[GGA-PBEsol] Mo5Mn4Nb (#123): lowest optical phonon at the zone centre (negative if imaginary) = 54.22 cm⁻¹